Computed values

Crystal & Space group & System & Theory & Formation energy at the VBM for charge state +1 [eV] & Formation energy at the VBM for charge state 0 [eV] \\
\hline
monoclinic BiRuSe & P21/c, No. 14 & interstitial hydrogen atom, in the growth environment that most promotes this defect & r²SCAN with HSE06 band edges & 0.73 & 1.67 \\